[DFT-r2SCAN] BaSrSnPbO6 in Pmm2, orthorhombic (remark: doubtful): cell volume V = 145.7 Å³, number of atoms in the cell = 10
[DFT-PBEsol] SrTiO3 in Amm2, orthorhombic: volume of the conventional unit cell = 118.8 Å³, number of atoms in the cell = 10, volume per atom = 11.88 Å³
[DFT-r2SCAN] La3Pt4In2Ge2 in P-3m1, trigonal: unit cell volume = 255.3 Å³, number of atoms in the cell = 11
[DFT-r2SCAN] La2Co in Pnma, orthorhombic: volume of the unit cell (12 atoms) = 318.0 Å³
[r²SCAN+D3(BJ)] I2Br in P1: conventional cell volume = 251.3 Å³, number of formula units Z = 2
[AM05] K2CdSnBr6 in R3, rhombohedral: volume of the unit cell (hexagonal axes, Z = 3) = 1049 Å³
[PET-MAD-S 1.6 (machine-learned potential)] In4Ga2PNAs4 in C222, orthorhombic: conventional cell volume (Z = 2) = 566.4 Å³
[DFT-r2SCAN] Sr2MnGaO6 in Fm-3m, cubic: volume of the unit cell (Z = 4) = 456.0 Å³
[PET-OMat-S (machine-learned potential)] TiMnRhGe in F-43m: unit cell volume = 214.2 Å³, number of atoms in the cell = 16
[PET-MAD-S 1.6 (machine-learned potential)] GeSiO4 in Cc: volume of the unit cell = 353.0 Å³, number of formula units Z = 4
[DFT-r2SCAN] NdSbTe in P4/nmm: unit cell volume (Z = 2) = 180.2 Å³
[DFT-r2SCAN] NbV5Mn6 in Cmmm, orthorhombic: volume of the unit cell (Z = 2) = 326.9 Å³, volume per atom = 13.62 Å³